Simulation summary

r2SCAN gives Nb11Ga4 [P2/m] a density of 8.38 g/cm³, an energy above competing phases of 35 meV/atom, a cohesive energy of 5.74 eV/atom and a states at Fermi level of 0.74 per eV per atom.